{"formula": "monoclinic Pd₄AuCuSn₄", "sg": "Pm", "xc": "PBEsol", "atomic volume [A^3/atom]": 19}
{"formula": "orthorhombic SiSeS", "sg": "Ima2", "case": "conduction electrons", "xc": "r²SCAN+SOC", "Seebeck coefficient (1e+18 cm⁻³ doping, 300 K) [μV K⁻¹]": -502, "Seebeck coefficient (1e+19 cm⁻³ doping, 300 K) [μV K⁻¹]": -305, "Seebeck coefficient (1e+20 cm⁻³ doping, 300 K) [μV K⁻¹]": -126, "Seebeck coefficient (1e+21 cm⁻³ doping, 300 K) [μV K⁻¹]": -33}
{"formula": "Lu2BeO4", "sg": "Pnma", "xc": "r2SCAN", "compression modulus [GPa]": 135}
{"formula": "tetragonal Sr₂SbCl", "sg": "I4₁/amd", "xc": "r²SCAN+rVV10", "enthalpy of formation [eV/atom]": -1.9}
{"formula": "tetragonal MoB", "case": "dilute oxygen on the boron site (OB)", "xc": "r2SCAN", "remark": "with a chemical potential of -1.05 eV for the replaced atom", "solution enthalpy referenced to the pure solute element [eV]": -0.28}
{"formula": "orthorhombic Ag₃Sn₅", "sg": "Pmmm", "xc": "PBEsol", "atomic volume [A^3/atom]": 22}
{"formula": "tetragonal NbO(PO₄)", "case": "for T = 300 K", "xc": "r2SCAN", "κL ∥ a (within one 100 nm grain) [W/mK]": 7.9, "b-axis κph within one 100 nm crystallite [W/mK]": 7.9, "κL ∥ c (within one 100 nm grain) [W/mK]": 4.7}
{"formula": "TiZnAl", "sg": "P63/mmc", "case": "+2% uniaxial strain along [1-100], other dimensions held", "xc": "HSE06", "calculated E_gap [eV]": 0.0}